Simulation summary

crystal  space group  method  volume of the unit cell (20 atoms) [Å³]
Hf3V2C3N2  I4/mmm  N12  209.4